DFT results

formula  space group  method  remark  result
Ag$_2$NiY$_8$  C2/m  r2SCAN  -  conventional cell volume (22 atoms) 596.6 Å³
Pb$_2$InCsF$_6$  R3  SevenNet-0 (machine-learned potential)  -  conventional cell volume (hexagonal axes, Z = 3) 686.0 Å³; volume per atom 22.87 Å³
MgCa$_2$Si$_3$  R$\bar{3}$m  HSE06  -  conventional cell volume (hexagonal axes) 361.5 Å³; number of atoms in the cell 18; volume per atom 20.08 Å³
Ti$_5$HfN$_5$  C2/m  LDA  -  conventional cell volume (Z = 2) 227.3 Å³
Al2BiPO8  P222  PBE+D3(BJ)  -  conventional cell volume (12 atoms) 185.8 Å³
calcite-type manganese(II) carbonate  -  PBEsol  -  conventional cell volume (hexagonal axes, Z = 6) 299.7 Å³; volume per atom 9.990 Å³
Ti3Co2Al3  P-62m  PBEsol  -  conventional cell volume (8 atoms) 114.3 Å³
CoLa$_2$CaO$_6$  P2$_1$/c  r2SCAN  -  conventional cell volume 256.0 Å³; number of formula units Z 2
W$_2$SSe$_3$  P3m1  PBE+D3(BJ)  -  conventional cell volume 115.0 Å³; number of formula units Z 1
PdSrCl$_6$  R$\bar{3}$m  r2SCAN+rVV10  -  conventional cell volume (hexagonal axes) 592.1 Å³; number of atoms in the cell 24
Ac$_3$La$_3$B$_2$N$_7$  Cm  r2SCAN+rVV10  -  conventional cell volume 502.2 Å³; number of atoms in the cell 30
SnCdS$_2$  R$\bar{3}$m  PBEsol  -  conventional cell volume (hexagonal axes) 519.7 Å³; number of atoms in the cell 24
Cd$_4$S$_3$Se  Pmc2$_1$  PBEsol  -  conventional cell volume 410.1 Å³; number of formula units Z 2; volume per atom 25.63 Å³
Fe$_4$HfGe$_6$  I$\bar{4}$2m  r2SCAN  -  conventional cell volume (22 atoms) 318.9 Å³
Co$_4$Rh  I4/m  HSE06  -  conventional cell volume (Z = 2) 121.1 Å³
InLa$_2$Ge  Amm2  r2SCAN  -  conventional cell volume (Z = 2) 240.1 Å³; volume per atom 30.01 Å³
Zn$_2$CuPd  Fm$\bar{3}$m  PBEsol  -  conventional cell volume (16 atoms) 210.0 Å³
Ta2Co3Cu  R-3m  HSEsol  doubtful: the cells may be in different spin or electronic states, so their differences needn't come from the stated change  conventional cell volume (hexagonal axes, Z = 3) 220.8 Å³
CsS  P$\bar{6}$m2  HSE06  -  conventional cell volume 161.6 Å³; number of atoms in the cell 4
Ir$_4$Zr$_3$HfCa$_2$  C222  SevenNet-0 (machine-learned potential)  -  conventional cell volume 451.7 Å³; number of formula units Z 2
Au2InSnBiSb  P-4m2  PET-MAD-S 1.6 (machine-learned potential)  -  conventional cell volume (6 atoms) 157.2 Å³
Ca7Ni12MnO32  Cm  HSE06  -  conventional cell volume (104 atoms) 1125 Å³
CdSiS$_3$  R$\bar{3}$  r2SCAN  -  conventional cell volume (hexagonal axes, 30 atoms) 571.0 Å³
LuSr$_2$O$_3$F  P4/nmm  r2SCAN  -  conventional cell volume (14 atoms) 231.3 Å³; volume per atom 16.52 Å³
GaInSb$_2$  P3m1  PBEsol  -  conventional cell volume 126.3 Å³; number of formula units Z 1; volume per atom 31.58 Å³
La2CeYTi2O10  Pm  r2SCAN  -  conventional cell volume 236.6 Å³; number of atoms in the cell 16
SnGaZnSb$_3$  Imm2  PBEsol  -  conventional cell volume 363.5 Å³; number of formula units Z 2
BiPd$_{12}$Y$_2$Sb  I4/mmm  r2SCAN  -  conventional cell volume 543.0 Å³; number of atoms in the cell 32
Ce2CuAgO2S2  P21/m  SevenNet-l3i5 (machine-learned potential)  -  conventional cell volume 275.7 Å³; number of formula units Z 2
Sr$_2$SiS$_4$  Ama2  r2SCAN  -  conventional cell volume (Z = 4) 710.1 Å³; volume per atom 25.36 Å³
HfScN  P3m1  r2SCAN  -  conventional cell volume (Z = 1) 47.19 Å³
YLa$_3$Sb$_2$  P$\bar{4}$m2  r2SCAN  -  conventional cell volume (6 atoms) 196.1 Å³; volume per atom 32.68 Å³